Simulation summary

BLYP run on B5N2P2As (I-4m2), at a pressure of 7.5 GPa finished: calculated band gap = 0.6 eV
r2SCAN run on Na3PbF7 (Cm) finished: volume = 14 Å³/atom
r2SCAN+rVV10 with HSE06 band edges run on BiIn3S4 (Cc), H_{i}, under the most favorable growth conditions for the defect finished: formation energy with Fermi level at valence band top (charge +1) = 0.00 eV, formation energy with Fermi level at valence band top (charge 0) = 1.19 eV, formation energy with Fermi level at valence band top (charge -1) = 2.91 eV
PBEsol run on SrCr2O5 (P21/m) finished: bulk modulus = 70 GPa
r2SCAN+rVV10 run on La3Pt3Bi4 (I-43d) finished: absorption of a small sphere in water (400 to 700 nm) = 12 μm²/μm³, absorption of a small sphere in water (700 to 1350 nm) = 7.0 μm²/μm³
r2SCAN with HSE06 band edges run on Lu5GaS9 (P-1), Mn on Ga's site finished: transition level above valence band (+1/0) = 0.48 eV, transition level below conduction band (+1/0) = 2.27 eV, transition level above valence band (0/-1) = 1.10 eV, transition level below conduction band (0/-1) = 1.66 eV
r2SCAN with HSE06 band edges run on LiGeBO4 (I-4), Ge vacancy finished: unpaired electrons (charge -4) = 0.00
PBEsol+U run on EuCrO4 (I41/amd) finished: electronic permittivity = 4.08, ionic permittivity = 4.34, refractive index = 2.02, birefringence = 0.166, reflectance below the gap = 0.114, electronic polarisability = 11.0 Å³ per formula unit